Calculated properties

hybrid DFT (HSE06) gives BaCuBSe3 (space group C2/m) (under 6 GPa) a calculated band gap of 1.3 eV.